With PET-MAD-S 1.6 (machine-learned potential), we obtain for monoclinic Mo$_{2}$O$_{8}$Zr (space group C2/c) a volume of the conventional unit cell (Z = 4) of 572.7 Å³.